ReO2Cl3 [Pnnm] by r2SCAN+rVV10 -> calculated least direct gap 2.19 eV, calculated band gap with spin-orbit coupling 2.11 eV